Computed values

| crystal | symmetry | theory | remark | result |
|---|---|---|---|---|
| Co4 Ge1 Si1 | P6̄m2, hexagonal | r2SCAN+rVV10 | - | cell volume 64.01 Å³; number of formula units Z 1 |
| Sb2B3N5 | Fmm2 | rev-vdW-DF2 | - | unit cell volume (Z = 4) 491.4 Å³; volume per atom 12.28 Å³ |
| C5 Nb3 W3 | Cm, monoclinic | optB88-vdW | - | unit cell volume 260.2 Å³; number of atoms in the cell 22; volume per atom 11.83 Å³ |
| B20 CoSi | P213 | revTPSS | - | volume of the unit cell 83.92 Å³; number of atoms in the cell 8 |
| Pt3 S1 Se7 Zr1 | Cm, monoclinic | rev-vdW-DF2 | - | unit-cell volume 524.7 Å³; number of formula units Z 2 |
| Tl2(HF2)2F | P-1 | r²SCAN | - | volume of the unit cell 278.8 Å³; number of formula units Z 2; volume per atom 15.49 Å³ |
| tetragonal BaCoS₂ | - | GGA-PBEsol | - | volume of the unit cell (Z = 2) 161.0 Å³ |
| MoRh | P-6m2 | PET-OMAD-S (machine-learned potential) | - | unit-cell volume 28.52 Å³; number of formula units Z 1 |
| carbon ditelluride | Pbcn, orthorhombic | rVV10 | - | volume of the unit cell 404.1 Å³; number of formula units Z 4; volume per atom 33.67 Å³ |
| dihafnium silicide | I4/mcm, tetragonal | r2SCAN+SOC | - | volume of the conventional unit cell (12 atoms) 221.8 Å³ |
| Ge1 N4 Si2 | P2₁/m, monoclinic | GGA-PBE | - | volume of the unit cell 160.2 Å³; number of atoms in the cell 14; volume per atom 11.45 Å³ |
| barium tantalum oxynitride | P4/mmm, tetragonal | HSE | - | cell volume V (5 atoms) 68.45 Å³ |
| In3As2P | P3m1 | PBE+D3 | - | volume of the conventional unit cell 168.6 Å³; number of formula units Z 1 |
| Br4 Cs6 Te1 | Cmcm, orthorhombic | r2SCAN+rVV10 | - | unit-cell volume 2188 Å³; number of formula units Z 4 |
| RuCu3 | Cmmm | vdW-DF2 | - | cell volume 110.1 Å³; number of formula units Z 2 |
| Cs1 O6 Te1 U1 | Imma, orthorhombic | r²SCAN | - | volume of the conventional unit cell (Z = 4) 627.8 Å³ |
| Al2 P6 Sc1 | P6/mmm, hexagonal | LDA | - | unit cell volume 153.8 Å³; number of formula units Z 1; volume per atom 17.09 Å³ |
| Al4 Au2 Ca2 Pd1 Pt1 | Amm2, orthorhombic | PET-MAD-S 1.6 (machine-learned potential) | - | volume of the unit cell 392.5 Å³; number of atoms in the cell 20 |
| Y3Sc2InN6 | Cm | GGA-PBEsol | - | conventional cell volume (24 atoms) 312.2 Å³ |
| ferroelectric orthorhombic zirconia | - | GGA-PBEsol | - | cell volume V 134.3 Å³; number of atoms in the cell 12 |
| Be1 N2 W1 | P6₃mc, hexagonal | r2SCANh | - | unit cell volume 70.40 Å³; number of atoms in the cell 8 |
| Mo1 Se4 Zr1 | P6̄m2, hexagonal | GFN1-xTB (tight binding) | doubtful: it relaxed to a cell whose proportions differ from the given one's by over 8% | cell volume V (Z = 1) 131.8 Å³; volume per atom 21.96 Å³ |
| C5 Si3 Ta3 | Cm, monoclinic | PET-OMat-S (machine-learned potential) | - | cell volume 238.0 Å³; number of atoms in the cell 22; volume per atom 10.82 Å³ |
| Ge3 La4 | I4̄3d, cubic | r²SCAN | - | cell volume V 828.8 Å³; number of atoms in the cell 28 |
| La1 O6 Ru1 Sr2 | R3̄, rhombohedral | GGA-PBE | - | volume of the conventional unit cell (hexagonal axes) 452.6 Å³; number of formula units Z 3 |
| In2 N1 V6 | Fm3̄m, cubic | PET-OMAD-S (machine-learned potential) | - | volume of the conventional unit cell (Z = 4) 482.5 Å³; volume per atom 13.40 Å³ |
| B1 Er3 Pb1 | Pm3̄m, cubic | GGA-PBEsol | - | conventional cell volume 122.1 Å³; number of formula units Z 1 |
| C12H12N2O4S2 | C2/c | r2SCAN+rVV10 | - | conventional cell volume 1317 Å³; number of atoms in the cell 128 |
| In2 Li1 S2 Sb1 | I4̄m2, tetragonal | r²SCAN | - | unit cell volume (12 atoms) 318.2 Å³ |
| sodium hexafluorobismuthate | P312, trigonal | r²SCAN | - | cell volume 123.5 Å³; number of formula units Z 1 |
| lonsdaleite silicon | - | WC | - | cell volume V (4 atoms) 80.32 Å³ |
| Mo3TiS8 | P-6m2 | r2SCAN+D3(BJ) | - | volume of the unit cell 217.4 Å³; number of atoms in the cell 12 |